Computed values

According to DFT (r2SCAN), Fe3RhPt2 [No. 123] has a highest spin moment in any atom-centred sphere of 3.36 μ_B. At the DFT (r2SCAN) level, Hf2TaFe3 [P4/mmm] shows a highest spin moment in any atom-centred sphere of 1.37 μ_B. According to r²SCAN+U, Sr6NiRu2O12 [No. 12] has a highest spin moment in any atom-centred sphere of 1.68 μ_B. According to r²SCAN+U+rVV10, Rb2FeI4 [No. 4] has a highest spin moment in any atom-centred sphere of 3.58 μ_B, an avg. spin splitting (VBM − 1 eV to VBM) of 0.010 eV, an average spin splitting within 1 eV above the conduction band minimum of 0.004 eV and a ΔE (lowest non-altermagnetic order minus lowest altermagnetic order) of -0.1 meV per magnetic atom. At the DFT (r2SCAN) level, GdAg2 [No. 139] shows a highest spin moment in any atom-centred sphere of 7.14 μ_B. According to r²SCAN+rVV10, Tl2MnZr2Se6 [No. 12] has a highest spin moment in any atom-centred sphere of 4.38 μ_B. At the r²SCAN+U level, BaSrFe4O8 [Cmc21] shows a highest spin moment in any atom-centred sphere of 3.67 μ_B and a ΔE (lowest non-altermagnetic order minus lowest altermagnetic order) of -32 meV per magnetic atom. At the DFT (r2SCAN) level, ScMn4Si2 [No. 136] shows a highest spin moment in any atom-centred sphere of 3.02 μ_B, an avg. spin splitting (VBM − 1 eV to VBM) of 0.056 eV, an average spin splitting within 1 eV above the conduction band minimum of 0.077 eV, a largest transport spin polarization of 38 % and a ΔE (lowest non-altermagnetic order minus lowest altermagnetic order) of 6.7 meV per magnetic atom. At the DFT (r2SCAN) level, CaFeSi [P4/nmm] shows a highest spin moment in any atom-centred sphere of 2.56 μ_B. At the r²SCAN+U level, Ag2Ni3(HPO4)(PO4)2 [No. 46] shows a highest spin moment in any atom-centred sphere of 1.72 μ_B, an avg. spin splitting (VBM − 1 eV to VBM) of 0.004 eV, an average spin splitting within 1 eV above the conduction band minimum of 0.011 eV and a ΔE (lowest non-altermagnetic order minus lowest altermagnetic order) of -0.4 meV per magnetic atom. At the DFT (r2SCAN) level, Y2Ag2NpS6 [C2/m] shows a highest spin moment in any atom-centred sphere of 2.94 μ_B. At the DFT (r2SCAN) level, Fe4GaAl3 [No. 47] shows a highest spin moment in any atom-centred sphere of 2.51 μ_B. According to DFT (r2SCAN), ScMn5Al7 [No. 44] has a highest spin moment in any atom-centred sphere of 3.35 μ_B. According to DFT (r2SCAN), Mn2Ir5AlB2 [P4/mbm] has a highest spin moment in any atom-centred sphere of 4.02 μ_B and a ΔE (lowest non-altermagnetic order minus lowest altermagnetic order) of -59 meV per magnetic atom. According to DFT (r2SCAN), Ti5Co4Rh [No. 123] has a highest spin moment in any atom-centred sphere of 1.49 μ_B. According to DFT (r2SCAN), Ni3TiSe2S2 [No. 35] has a highest spin moment in any atom-centred sphere of 0.89 μ_B. According to r²SCAN+rVV10, GdSI [No. 59] has a highest spin moment in any atom-centred sphere of 6.97 μ_B. At the r²SCAN+U+rVV10 level, KMnInI4 [No. 11] shows a highest spin moment in any atom-centred sphere of 4.49 μ_B. According to DFT (r2SCAN), TiVSn [No. 139] has a highest spin moment in any atom-centred sphere of 1.54 μ_B and a ΔE (lowest non-altermagnetic order minus lowest altermagnetic order) of -0.2 meV per magnetic atom. At the r²SCAN+U+rVV10 level, InCrBr6 [No. 5] shows a highest spin moment in any atom-centred sphere of 2.90 μ_B. At the DFT (r2SCAN) level, FeRu2Al3 [P4/mmm] shows a highest spin moment in any atom-centred sphere of 2.56 μ_B. According to r²SCAN+rVV10, CrSnS3 [No. 11] has a highest spin moment in any atom-centred sphere of 2.80 μ_B. At the r²SCAN+U level, Mn3SnO8 [No. 3] shows a highest spin moment in any atom-centred sphere of 2.60 μ_B. According to DFT (r2SCAN), Ba5Si [No. 12] has a highest spin moment in any atom-centred sphere of 0.13 μ_B. According to r²SCAN+U, RbMn4(PO4)3 [No. 58] has a highest spin moment in any atom-centred sphere of 4.23 μ_B, an avg. spin splitting (VBM − 1 eV to VBM) of 0.002 eV, an average spin splitting within 1 eV above the conduction band minimum of 0.008 eV and a ΔE (lowest non-altermagnetic order minus lowest altermagnetic order) of 0.0 meV per magnetic atom. According to DFT (r2SCAN), Tl2Ag(CO3)2 [C2/m] has a highest spin moment in any atom-centred sphere of 0.25 μ_B. At the r²SCAN+U level, MgNiGe2O6 [No. 15] shows a highest spin moment in any atom-centred sphere of 1.71 μ_B. At the r²SCAN+rVV10 level, FeGeOSe [Pca21] shows a highest spin moment in any atom-centred sphere of 3.14 μ_B and a ΔE (lowest non-altermagnetic order minus lowest altermagnetic order) of -1.1 meV per magnetic atom. According to r²SCAN+U, Cs2K4Cu2O5 [No. 5] has a highest spin moment in any atom-centred sphere of 0.56 μ_B and a ΔE (lowest non-altermagnetic order minus lowest altermagnetic order) of -9.3 meV per magnetic atom. According to r²SCAN+U, Tl4WF7 [C2/m] has a highest spin moment in any atom-centred sphere of 1.49 μ_B. According to r²SCAN+U, Gd4Mo4O11 [No. 55] has a highest spin moment in any atom-centred sphere of 6.86 μ_B, an avg. spin splitting (VBM − 1 eV to VBM) of 0.003 eV, an average spin splitting within 1 eV above the conduction band minimum of 0.003 eV and a ΔE (lowest non-altermagnetic order minus lowest altermagnetic order) of 0.7 meV per magnetic atom. At the DFT (r2SCAN) level, Ba3SrRu2O9 [No. 164] shows a highest spin moment in any atom-centred sphere of 1.42 μ_B.